Simulation summary

compound & space group & case & functional & G0W0 ionization potential of the most stable surface [eV] & surface electron affinity χ at the G_0W_0 level [eV] \\
\hline
LiSb$_{3}$O$_{8}$ & Cmmm & (100)-oriented surface & band alignment in G0W0 (on r2SCAN's bands) & 9.43 & 6.06 \\